Simulation summary

compound; space group; system; functional; result
Sc6Se5S; C2/m; -; r²SCAN; "interband ε_2 at 3 eV 1.5; interband ε_2 at 5 eV 7.2"
AgSe2O5; Pbcn; -; r²SCAN; "distance to the convex hull 47 meV per atom; cohesive energy of the solid 3.35 eV per atom; crystal density 4.71 g/cm^3"
Ta2Pd9Ag; P4/mmm; -; r²SCAN; bulk modulus B 194 GPa
Nb4Fe4Si7; I4/mmm; -; r²SCAN; "average Bader charge of Nb 1.01 e; average Bader charge of Fe -0.33 e; average Bader charge of Si -0.39 e"
Y2Ta2C3; C2/m; -; r²SCAN; V/N 15.7 A^3/atom
CaCu2SiSe4; I-42m; -; r²SCAN; highest polar LO phonon frequency 435 1/cm
SnPbGe3Si3; Pm; +1% biaxial strain in the (001) plane; r²SCAN; frequency of the lowest Γ-point optical mode (negative values denote imaginary frequencies) 44.71 1/cm
MnFe; C2/m; -; r²SCAN; magnetic moment per atom 0.00 μB per atom